Simulation summary

Q: What does r2SCAN+U give for Cs3Sr2UO6 (space group C2/m)?
A: The hull distance is 0.0 meV atom⁻¹ and the theoretical density is 6.21 g/cm^3.

Task: estimate the r2SCAN+rVV10 result for K2BaHgBi2 (space group Pmc21).
Answer: potassium 3p occupation number per atom 6.0, DOS-weighted average of E − EF over occupied K 3p states -15.18 eV, barium 5p occupation number per atom 6.0, DOS-weighted average of E − EF over occupied Ba 5p states -13.66 eV, mercury 5d occupation number per atom 10 and DOS-weighted average of E − EF over occupied Hg 5d states -7.05 eV

Task: estimate the r2SCAN+U result for BiMn(AsO4)2 (space group I-4m2).
Answer: K0 118 GPa

Q: What does HSE06 hybrid DFT give for the (11-20) surface plane of ZnInGaO4 (IGZO) (space group R3m) (outermost layer ZnInGaO4, subsurface ZnInGaO4, from the bulk band edges)?
A: The surface electron affinity is 3.94 eV.

Q: What does r2SCAN meta-GGA give for Na4Ga3Si3O12Br (space group P-43n) (remark: without LO-TO splitting)?
A: The highest phonon wavenumber at q = 0 (without LO–TO splitting) is 1055 1/cm.

Q: What does r2SCAN+rVV10 give for a film of W (110) on Mo-terminated MoC (0001) (tungsten carbide type)?
A: The separation work is 6.19 J/m^2, the adhesion work (no more than twice the surface energy of the metal) is 6.19 J/m^2, the angle of contact is 54 degrees and the interfacial distance is 2.33 angstrom.

Task: estimate the r2SCAN+rVV10 shifted to the HSE06 gap result for Na3PrY2Te6 (space group C2/m).
Answer: long-wavelength index of refraction 2.61, optical dielectric constant 6.82, real refractive index (589 nm) 2.96, zero-frequency electronic birefringence Δn(0) 0.163, Δn(589 nm) 0.298 and direct absorption onset at α = 1 μm⁻¹ 2.79 eV

Task: estimate the r2SCAN meta-GGA result for ScMgPt2Al2 (space group P-3m1).
Answer: volume-normalised absorption cross-section of a small spherical particle in water over 400–700 nm 22 μm²/μm³ and volume-normalised absorption cross-section of a small spherical particle in water over 700–1350 nm 5.7 μm²/μm³

Task: estimate the r2SCAN+rVV10 result for a film of Sn (100) on Ta2O5 (111) (B-type pentoxide type) (remark: this method failed a lab check: a work of adhesion's change between two substrates).
Answer: separation work 0.46 J/m^2, adhesion work (no more than twice the surface energy of the metal) 0.46 J/m^2 and angle of contact 103 degrees

Q: What does PBE0 give for NaScTi2O6 (space group P21/m)?
A: The energy relative to competing phases is 11 meV atom⁻¹.

Q: What does r2SCAN meta-GGA give for YbAuSi (space group Imm2)?
A: The average Yb Bader charge is 1.44 e, the average Au Bader charge is -1.26 e and the average Si Bader charge is -0.18 e.

Q: What does r2SCAN meta-GGA give for YMgNi17 (space group R3m)?
A: The Drude plasma frequency is 3.38 eV, the r.m.s. Fermi speed is 2.36 ×10⁵ m/s, the electrical resistivity times electron MFP is 14.0 ×10⁻¹⁶ Ω m², the ωp,min is 3.31 eV, the max. plasma freq. is 3.50 eV and the ρλ product along the best axis is 12.5 ×10⁻¹⁶ Ω m².

Task: estimate the r2SCAN meta-GGA result for Y3NiAl3Si2 (space group P-62m).
Answer: average Y Bader charge 1.55 e, average Ni Bader charge -2.23 e, average Al Bader charge 0.75 e and average Si Bader charge -2.33 e

Q: What does r2SCAN meta-GGA give for Y3MgAl8 (space group P3m1)?
A: The unscreened Drude plasma frequency ħω_p is 3.55 eV, the minimum unscreened plasma energy over polarizations is 3.26 eV, the lowest bulk plasmon energy is 14.43 eV, the −Re(ε)/Im(ε) at a wavelength of 633 nm is 0.02, the solar absorptance αs (opaque) is 36 % and the luminous transmittance of a 10 nm thick film is 14 %.

Task: estimate the B3LYP result for neutral antisite scandium on the magnesium sublattice in MgScCrS4 (space group Imma) (28-atom cell).
Answer: theoretical maximum gap around the Fermi energy 1.889 eV, theoretical E_LUMO − E_HOMO 0.000 eV, total spin moment per cell 13 μB and largest local magnetic moment (spin contribution) 3.131 μB

Q: What does r2SCAN meta-GGA give for HfTiSnC (space group P-3m1)?
A: The DOS(EF) is 0.47 per eV per atom.

Task: estimate the r2SCAN meta-GGA result for FePdGa2 (space group P4/mmm).
Answer: DOS(EF) 0.31 per eV per atom

Task: estimate the DFT-LDA result for LaInS2 (space group R-3m).
Answer: lowest q = 0 optical phonon frequency ν_opt (minus sign if imaginary) 50.16 1/cm

Q: What does r2SCAN meta-GGA give for HfZrRhCu (space group Amm2)?
A: The K0 is 147 GPa.

Task: estimate the r2SCAN + spin-orbit coupling result for RbMgAlCl6 (space group P-31c).
Answer: spin-orbit-induced spin splitting in the valence band 0.00 meV, valence-band spin-splitting strength αv 0.00 eV Å, conduction band spin-splitting energy 0.00 meV and spin-splitting parameter α of the conduction band 0.00 eV Å

Q: What does r2SCAN meta-GGA give for CaPd3S4 (space group Pm-3n)?
A: The NN Pd–S separation is 2.36 angstrom and the NN Ca–S separation is 2.88 angstrom.

Task: estimate the r2SCAN meta-GGA result for CaPtPdGe2 (space group I-4m2).
Answer: ΔHf -0.77 eV atom⁻¹

Q: What does r2SCAN meta-GGA give for Y2NbRu5Si2 (space group P4/mbm)?
A: The N_4d(EF) of Y in states/(eV·Y atom) is 0.20, the N_4d(EF) of Nb in states/(eV·Nb atom) is 0.23, the N_4d(EF) of Ru in states/(eV·Ru atom) is 0.25 and the N_3p(EF) of Si in states/(eV·Si atom) is 0.18.

Task: estimate the PET-OMat-S (machine-learned potential) result for CoMoCu (space group P4/nmm) (on the lattice of TiMoCu).
Answer: lowest q = 0 optical phonon frequency ν_opt (minus sign if imaginary) 51.19 1/cm